Simulation summary

Calculations on TaCu intermetallic (P4/nmm) with EAM (force field) (remark: doubtful: it relaxed to a cell whose proportions differ from the given one's by over 8%) yield an atomic volume of 15 Å³ per atom.